Calculated properties

Y6Ge2As3Se in C2/m by r²SCAN -> theoretical band gap 0.00 eV
ordered Mg0.5Cd0.5Se0.5S0.5 in P3m1 by HSE06 -> theoretical band gap 2.42 eV